Simulation summary

We ran r²SCAN on AuCs4O2RbTe (No. 123) (fixed Cs4RbAuO2Se cell) and found that its calculated band gap is 1.40 eV.